With DFT-r2SCAN, we obtain for monoclinic Pd8InSi2 (C2/m) a field gradient Vzz (In) of 5.35 ×10²¹ V/m², a field gradient's asymmetry (In) of 0.73, a quadrupole coupling size (In) of 99.8 MHz, a highest NQR line (In) of 15.9 MHz, a field gradient Vzz (Si) of 1.88 ×10²¹ V/m² and a field gradient's asymmetry (Si) of 0.19.
Calculations on tetragonal HfCu2Ga2 (I4/mmm) with DFT-r2SCAN yield a field gradient Vzz (Hf) of 11.9 ×10²¹ V/m², a field gradient's asymmetry (Hf) of 0.00, a quadrupole coupling size (Hf) of 970 MHz, a highest NQR line (Hf) of 208 MHz, a field gradient Vzz (Cu) of 0.33 ×10²¹ V/m² and a field gradient's asymmetry (Cu) of 0.00.
Calculations on LiTlHgTe2 (C2/m) with r2SCAN+rVV10 yield a field gradient Vzz (Li) of 0.068 ×10²¹ V/m², a field gradient's asymmetry (Li) of 0.49, a quadrupole coupling size (Li) of 0.066 MHz, a highest NQR line (Li) of 0.034 MHz and a field gradient Vzz (Tl) of 16.9 ×10²¹ V/m².
Calculations on orthorhombic Ba3Sn2Ge2 (Immm) with DFT-r2SCAN yield a field gradient Vzz (Sn) of -19.9 ×10²¹ V/m², a field gradient's asymmetry (Sn) of 0.43, a field gradient Vzz (Ge) of -10.8 ×10²¹ V/m², a field gradient's asymmetry (Ge) of 0.05, a quadrupole coupling size (Ge) of 51.4 MHz and a highest NQR line (Ge) of 8.57 MHz.
With r2SCAN+rVV10, we obtain for InS (P63/mmc) a field gradient Vzz (In) of -11.5 ×10²¹ V/m², a field gradient's asymmetry (In) of 0.00, a quadrupole coupling size (In) of 214 MHz, a highest NQR line (In) of 35.6 MHz, a field gradient Vzz (S) of -4.41 ×10²¹ V/m² and a field gradient's asymmetry (S) of 0.00.
Calculations on C30H20Cu4N2O16 (P-1) with r2SCAN+rVV10 yield a field gradient Vzz (N) of -5.80 ×10²¹ V/m², a field gradient's asymmetry (N) of 0.18, a quadrupole coupling size (N) of 2.87 MHz and a highest NQR line (N) of 2.28 MHz.
With DFT-r2SCAN, we obtain for monoclinic Ba2Al3Si2 (C2/m) a field gradient Vzz (Ba) of -3.38 ×10²¹ V/m², a field gradient's asymmetry (Ba) of 0.58, a quadrupole coupling size (Ba) of 19.3 MHz, a highest NQR line (Ba) of 10.2 MHz, a field gradient Vzz (Si) of -1.96 ×10²¹ V/m² and a field gradient's asymmetry (Si) of 0.63.
With DFT-r2SCAN, we obtain for cubic BaPdZn (P213) a field gradient Vzz (Ba) of -0.64 ×10²¹ V/m², a field gradient's asymmetry (Ba) of 0.00, a quadrupole coupling size (Ba) of 3.63 MHz, a highest NQR line (Ba) of 1.81 MHz, a field gradient Vzz (Pd) of 9.28 ×10²¹ V/m² and a field gradient's asymmetry (Pd) of 0.00.
With r2SCAN+rVV10, we obtain for tetragonal In2SnBi (P4/mmm) a field gradient Vzz (In) of -3.21 ×10²¹ V/m², a field gradient's asymmetry (In) of 0.22, a quadrupole coupling size (In) of 59.9 MHz, a highest NQR line (In) of 9.94 MHz, a field gradient Vzz (Sn) of -4.94 ×10²¹ V/m² and a field gradient's asymmetry (Sn) of 0.00.
With DFT-r2SCAN, we obtain for cubic Mg2OsH6 (Fm-3m) a field gradient Vzz (Mg) of 0.00 ×10²¹ V/m², a field gradient Vzz (Os) of 0.00 ×10²¹ V/m², a field gradient Vzz (H) of 1.17 ×10²¹ V/m², a field gradient's asymmetry (H) of 0.00, a quadrupole coupling size (H) of 0.081 MHz and a highest NQR line (H) of 0.060 MHz.
Calculations on orthorhombic Rb3SeI (Pnma) with r2SCAN+rVV10 yield a field gradient Vzz (Se) of 2.77 ×10²¹ V/m², a field gradient's asymmetry (Se) of 0.50, a field gradient Vzz (I) of 4.54 ×10²¹ V/m², a field gradient's asymmetry (I) of 0.85, a quadrupole coupling size (I) of 75.6 MHz and a highest NQR line (I) of 20.5 MHz.
With DFT-r2SCAN, we obtain for orthorhombic MgNiP (Pnma) a field gradient Vzz (Mg) of -0.41 ×10²¹ V/m², a field gradient's asymmetry (Mg) of 0.40, a quadrupole coupling size (Mg) of 1.99 MHz, a highest NQR line (Mg) of 0.579 MHz, a field gradient Vzz (Ni) of 3.25 ×10²¹ V/m² and a field gradient's asymmetry (Ni) of 0.21.
With r2SCAN+rVV10, we obtain for orthorhombic K2PdAs2 (Cmcm) a field gradient Vzz (As) of 13.7 ×10²¹ V/m², a field gradient's asymmetry (As) of 0.02, a quadrupole coupling size (As) of 103 MHz and a highest NQR line (As) of 51.3 MHz.
Calculations on Zr5InSb2 (I4/mcm) with DFT-r2SCAN yield a field gradient Vzz (In) of 7.89 ×10²¹ V/m², a field gradient's asymmetry (In) of 0.00, a quadrupole coupling size (In) of 147 MHz, a highest NQR line (In) of 24.5 MHz, a field gradient Vzz (Sb) of 12.4 ×10²¹ V/m² and a field gradient's asymmetry (Sb) of 0.72.
Calculations on monoclinic HfTeS4 (C2/m) with r2SCAN+rVV10 yield a field gradient Vzz (Hf) of 3.28 ×10²¹ V/m², a field gradient's asymmetry (Hf) of 0.42, a quadrupole coupling size (Hf) of 267 MHz, a highest NQR line (Hf) of 56.2 MHz, a field gradient Vzz (Te) of 5.84 ×10²¹ V/m² and a field gradient's asymmetry (Te) of 0.41.
Calculations on tetragonal BaPd2In2 (P4/nmm) with DFT-r2SCAN yield a field gradient Vzz (Ba) of -0.44 ×10²¹ V/m², a field gradient's asymmetry (Ba) of 0.00, a quadrupole coupling size (Ba) of 2.51 MHz and a highest NQR line (Ba) of 1.26 MHz.
Calculations on tetragonal TiTa5Mn4 (P4/mmm) with DFT-r2SCAN yield a field gradient Vzz (Ti) of 1.60 ×10²¹ V/m², a field gradient's asymmetry (Ti) of 0.00, a quadrupole coupling size (Ti) of 9.53 MHz and a highest NQR line (Ti) of 2.04 MHz.
With DFT-r2SCAN, we obtain for Au5InGe (P4/mmm) a field gradient Vzz (In) of -3.72 ×10²¹ V/m², a field gradient's asymmetry (In) of 0.00, a quadrupole coupling size (In) of 69.4 MHz, a highest NQR line (In) of 11.6 MHz, a field gradient Vzz (Ge) of 6.76 ×10²¹ V/m² and a field gradient's asymmetry (Ge) of 0.00.
With DFT-r2SCAN, we obtain for orthorhombic Pt7InB2 (C222) a field gradient Vzz (In) of 1.59 ×10²¹ V/m², a field gradient's asymmetry (In) of 0.13, a quadrupole coupling size (In) of 29.6 MHz, a highest NQR line (In) of 4.93 MHz, a field gradient Vzz (B) of 0.43 ×10²¹ V/m² and a field gradient's asymmetry (B) of 0.95.
With DFT-r2SCAN, we obtain for rhombohedral Y2AgF7 (R-3m) a field gradient Vzz (Ag) of 3.05 ×10²¹ V/m², a field gradient's asymmetry (Ag) of 0.00, a field gradient Vzz (Y) of -7.43 ×10²¹ V/m² and a field gradient's asymmetry (Y) of 0.00.
With r2SCAN+rVV10, we obtain for PtTi2Se6 (C2/m) a field gradient Vzz (Ti) of -1.88 ×10²¹ V/m², a field gradient's asymmetry (Ti) of 0.04, a quadrupole coupling size (Ti) of 11.2 MHz and a highest NQR line (Ti) of 2.40 MHz.
With DFT-r2SCAN, we obtain for tetragonal Sr2Ag (I4/mcm) a field gradient Vzz (Sr) of 4.20 ×10²¹ V/m², a field gradient's asymmetry (Sr) of 0.23, a quadrupole coupling size (Sr) of 31.0 MHz, a highest NQR line (Sr) of 5.14 MHz, a field gradient Vzz (Ag) of -0.96 ×10²¹ V/m² and a field gradient's asymmetry (Ag) of 0.00.
With r2SCAN+rVV10, we obtain for monoclinic RbBeTiTe3 (P21/m) a field gradient Vzz (Rb) of 2.40 ×10²¹ V/m², a field gradient's asymmetry (Rb) of 0.91, a quadrupole coupling size (Rb) of 7.74 MHz, a highest NQR line (Rb) of 4.37 MHz, a field gradient Vzz (Be) of -0.12 ×10²¹ V/m² and a field gradient's asymmetry (Be) of 0.12.
With DFT-r2SCAN, we obtain for tetragonal Pd9AgBi2 (P4/mmm) a field gradient Vzz (Ag) of 0.58 ×10²¹ V/m², a field gradient's asymmetry (Ag) of 0.00, a field gradient Vzz (Bi) of -3.44 ×10²¹ V/m², a field gradient's asymmetry (Bi) of 0.00, a quadrupole coupling size (Bi) of 35.1 MHz and a highest NQR line (Bi) of 5.85 MHz.